First-principles data

[r²SCAN+rVV10] UY2Tl2S6 in C2/m: valence-band separation E_v1 − E_v2 within the VBM spin channel = 0.00 eV
[r²SCAN+U] RaMnCO3F2 in P63/m: valence-band separation E_v1 − E_v2 within the VBM spin channel = 0.00 eV